Computed values

* Cu$_{3}$KP$_{3}$O$_{8}$F$_{6}$ in C2/c, #15: r2SCAN+U+rVV10 (remark: the magnetic order is undecided) maximum on-site magnetic moment 0.79 Bohr magnetons, magnetization 0.13 T, energetic preference for ferromagnetism over the lowest-lying alternative ordering 0.0 meV per magnetic atom
* Ca3Hf3Sb2P4 in P-1: HSE06 hybrid DFT electronic density of states near the Fermi level (within about 0.4 eV) 0.120 states/eV per atom
* MgSiF6 in R-3: HSE06 hybrid DFT calculated minimum vertical gap between the valence and conduction bands 10.41 eV
* film of cubic Cs$_{2}$TeBr$_{6}$(111) on orthorhombic SnS(100): r2SCAN+rVV10 interfacial work of separation 0.25 J/m^2, minimum distance across the interface d$_{min}$ 3.49 angstrom, dipole-induced potential shift at the interface -0.18 eV
* GaIn$_{2}$NAs$_{2}$ in P3m1, #156: DFT-LDA electronic density of states near the Fermi level (within about 0.2 eV) 0.108 states/eV per atom
* In$_{4}$BP$_{5}$ in R3m, #160, lattice fixed to that of Ga$_{4}$BP$_{5}$: DFT (PBEsol) lowest zone-centre optic mode frequency (negative when imaginary) -45.94 cm-1
* SnSi$_{3}$CGe$_{3}$ in R3m, #160: GFN1-xTB (tight binding) lowest zone-centre optic mode frequency (negative when imaginary) 48.00 cm-1
* LaF3 in P63cm, holes: HSE06 + SOC (S²σ/τ)_max at T = 300 K 7.8 ×10¹⁰ W/(m K² s), (S²σ/τ)_max at T = 600 K 17 ×10¹⁰ W/(m K² s), (S²σ/τ)_max at T = 900 K 20 ×10¹⁰ W/(m K² s)